AuZn$_2$ in I4/mmm; G0W0 from r²SCAN; lifetime of electrons at 2 eV by G0W0: 18.3 fs; inelastic mean free path of electrons at 2 eV by G0W0: 20.5 nm; inelastic mean free path of electrons at 5 eV by G0W0: 5.8 nm; lifetime of holes at 2 eV by G0W0: 12.0 fs; inelastic mean free path of holes at 2 eV by G0W0: 14.3 nm